Simulation summary

SrSbAs (space group P21/m, no. 11) was studied in r2SCAN+rVV10, where its N(E_F) with SOC equals 0.28 per eV per atom.
Within r²SCAN, Chevrel-phase TlMo6S8 is found to have a N(E_F) with SOC of 0.67 per eV per atom.
HfZrGa (space group Fmmm, no. 69) was studied in r²SCAN, where its N(E_F) with SOC equals 0.82 per eV per atom.
Hf3Rh2Al3 (space group P-62m, no. 189) was studied in r²SCAN, where its N(E_F) with SOC equals 0.40 per eV per atom and its E_coh with spin-orbit coupling equals 5.62 eV atom⁻¹.
MgMnPt2 (space group Cmmm, no. 65) was studied in r²SCAN, where its N(E_F) with SOC equals 0.25 per eV per atom and its E_coh with spin-orbit coupling equals 4.59 eV atom⁻¹.
Within r²SCAN, Y4Ir3Ga16 (space group P4/mmm) is found to have a N(E_F) with SOC of 0.14 per eV per atom.
SnTa4Se8 (space group P63/mmc, no. 194) was studied in r²SCAN, where its N(E_F) with SOC equals 0.29 per eV per atom.
Ta3SnC2 (space group P63/mmc) was studied in r²SCAN, where its N(E_F) with SOC equals 0.39 per eV per atom.
La6Sn2ON (space group Fm-3m) was studied in r2SCAN+rVV10, where its N(E_F) with SOC equals 0.77 per eV per atom.
Within r2SCAN+rVV10, Sr8Sb5S (space group I-4, no. 82) is found to have a N(E_F) with SOC of 0.43 per eV per atom.
Within r²SCAN, L10 PdAu is found to have a N(E_F) with SOC of 0.53 per eV per atom.
Pt4Zn3In (space group I4/mmm, no. 139) was studied in r²SCAN, where its N(E_F) with SOC equals 0.20 per eV per atom.